Computed values

DFT-PBEsol predicts that neutral H_i in cubic YbCu4Cd (F-43m, #216) (24 atoms/cell) (remark: doubtful: the average over energy may be far from the value at the Fermi level itself, and can even change the other way) has a density of states within about 0.4 eV of the Fermi level of 1.943 states/eV per atom.
DFT (LDA) predicts that hexagonal NbSe2 (P6_3/mmc, #194) has a density of states within about 0.4 eV of the Fermi level of 0.585 states/eV per atom.
DFT-PBEsol gives rhombohedral Ba2CaRu3O9 (R-3m, #166) a density of states within about 0.4 eV of the Fermi level of 0.586 states/eV per atom.
r2SCAN+D3(BJ) gives SnNbMo2S8 (P-6m2) a density of states within about 0.4 eV of the Fermi level of 0.222 states/eV per atom.
DFT-HSE06 predicts that neutral V_Al (site 1 of 3) in trigonal Ag3ZnAl6 (P-3m1, #164) (40 atoms/cell) has a density of states within about 0.4 eV of the Fermi level of 0.296 states/eV per atom.
DFT-HSE06 predicts that neutral Mo_Mn in tetragonal V2MoMn (P4/mmm, #123) (32 atoms/cell) has a density of states within about 0.4 eV of the Fermi level of 0.474 states/eV per atom.
DFT-r2SCAN gives cubic Pd3PtCu4 (Im-3m, #229) (remark: doubtful: the average over energy may be far from the value at the Fermi level itself, and can even change the other way) a density of states within about 0.4 eV of the Fermi level of 1.088 states/eV per atom.
DFT-PBEsol gives C substituting for N (site 4 of 5) in Ga5AlN5P (Cm) (10% C) a density of states within about 0.4 eV of the Fermi level of 0.093 states/eV per atom.
r2SCAN-L predicts that hexagonal CdTa3B8 (P6/mmm, #191) (remark: doubtful: it relaxed to a cell whose proportions differ from the given one's by over 8%) has a density of states within about 0.4 eV of the Fermi level of 0.258 states/eV per atom.
DFT-HSE06 predicts that Sn_Al (site 4 of 4) in trigonal CaMg3Al8 (P3m1, #156) (on 1 of 24 sublattice sites) has a density of states within about 0.4 eV of the Fermi level of 0.372 states/eV per atom.
optB88-vdW predicts that hexagonal Au9InSn2 (P-6m2, #187) (+3% biaxial strain parallel to (0001)) has a density of states within about 0.4 eV of the Fermi level of 0.359 states/eV per atom.
DFT-PBEsol gives TiTaMo2Al8 (Imm2) a density of states within about 0.4 eV of the Fermi level of 0.623 states/eV per atom.
optB86b-vdW gives monoclinic Au3Sn6BiSb2 (C2/m, #12) (uniaxial strain ε = -0.75% along [001]) a density of states within about 0.4 eV of the Fermi level of 0.470 states/eV per atom.
r2SCAN+rVV10 predicts that Zn_Tl in cubic PdAgTl2Cl6 (Fm-3m, #225) (on 1 of 8 sublattice sites) (remark: doubtful) has a density of states within about 0.4 eV of the Fermi level of 0.314 states/eV per atom.
optB86b-vdW+SOC predicts that trigonal HfTiFe4 (P-3m1, #164) (remark: doubtful) has a density of states within about 0.4 eV of the Fermi level of 1.048 states/eV per atom, a largest spin moment on one atom of 1.807 μB and a largest orbital moment on one atom, in size of 0.072 μB.
rev-vdW-DF2 predicts that trigonal SnTe2 (P-3m1, #164) has a density of states within about 0.4 eV of the Fermi level of 0.596 states/eV per atom.
DFT (LDA) predicts that tetragonal YSc3Cu4 (P4/mmm, #123) has a density of states within about 0.4 eV of the Fermi level of 0.850 states/eV per atom.
HISS predicts that a neutral Rh-on-Mo antisite (site 3 of 3) in Mo3Rh5 (Amm2) (32-atom cell) has a density of states within about 0.4 eV of the Fermi level of 0.523 states/eV per atom.
DFT-r2SCAN predicts that rhombohedral Al4Zr2C5 (R-3m, #166) (uniaxial strain ε = +0.5% along [1-100]) has a density of states within about 0.4 eV of the Fermi level of 0.152 states/eV per atom, an energy relative to the unstrained cell of 0.317 meV/atom and a uniaxial stress, positive in tension of 1.733 GPa.
optB88-vdW gives Au_Rh in tetragonal ScTiRh (P4/nmm, #129) (on 1 of 8 sublattice sites) a density of states within about 0.4 eV of the Fermi level of 1.035 states/eV per atom.
vdW-DF-cx predicts that Pt_Ni (next to 2 In, 6 Ni and 3 Sb) in hexagonal Ni6In2SnSb (P-6m2, #187) (on 1 of 24 sublattice sites) has a density of states within about 0.4 eV of the Fermi level of 0.622 states/eV per atom.
EV93 predicts that hexagonal Fe2BC (P-6m2, #187) has a density of states within about 0.4 eV of the Fermi level of 0.542 states/eV per atom, a spin polarisation near the Fermi level of 4.76 % and a largest spin moment on one atom of 0.460 μB.
DFT-PBEsol gives hexagonal La2Rh3Zn (P6_3/mmc, #194) a density of states within about 0.4 eV of the Fermi level of 0.625 states/eV per atom, an elastic constant C11 of 189.8 GPa, an elastic constant C12 of 83.43 GPa, an elastic constant C13 of 99.72 GPa, an elastic constant C33 of 207.0 GPa and an elastic constant C44 of -0.39 GPa.
r2SCAN+rVV10 gives tetragonal MnNiSe2 (P-4m2, #115) a density of states within about 0.4 eV of the Fermi level of 0.665 states/eV per atom.
DFT-HSE06 predicts that hexagonal Ta3V3SiGe2 (P-62m, #189) has a density of states within about 0.4 eV of the Fermi level of 0.170 states/eV per atom, a spin polarisation near the Fermi level of -14.41 %, a largest spin moment on one atom of 1.607 μB and an energy of mixing from TaVGe and TaVSi in the P-62m structure of -13.27 meV/atom.
DFT-PBEsol gives orthorhombic Hf3TaAu8 (Immm, #71) a density of states within about 0.4 eV of the Fermi level of 0.376 states/eV per atom.
DFT-r2SCAN gives neutral V_Ga in tetragonal TaMnGa2 (P4/mmm, #123) (32 atoms/cell) a density of states within about 0.4 eV of the Fermi level of 0.472 states/eV per atom, a spin polarisation near the Fermi level of -14.05 % and a largest spin moment on one atom of 3.639 μB.
DFT-PBEsol gives Pt_Fe (site 2 of 4) in rhombohedral Sc3Fe8Ga (R3m, #160) (with 4.17% platinum) a density of states within about 0.4 eV of the Fermi level of 0.854 states/eV per atom, a spin polarisation near the Fermi level of -9.65 %, a net spin moment of the cell of 33.08 μB and a largest spin moment on one atom of 1.741 μB.
r2SCAN+rVV10 gives W_Cr in A15 Cr3Ge (on 1 of 24 sublattice sites) a density of states within about 0.4 eV of the Fermi level of 0.705 states/eV per atom.
HSEsol predicts that hexagonal Hf2RuAl3 (P6_3/mmc, #194) (uniaxial strain ε = +3.6% along [11-20]) has a density of states within about 0.4 eV of the Fermi level of 0.526 states/eV per atom, an energy relative to the unstrained cell of 12.65 meV/atom and a uniaxial stress, positive in tension of 7.038 GPa.
DFT-r2SCAN gives Cu substituting for Zn in Zr3Pd3Zn2Al (Cm) (1 in 12) a density of states within about 0.4 eV of the Fermi level of 0.627 states/eV per atom.
DFT-HSE06 predicts that SnSiCo6Ge4 (P6/mmm) (remark: doubtful) has a density of states within about 0.4 eV of the Fermi level of 0.202 states/eV per atom.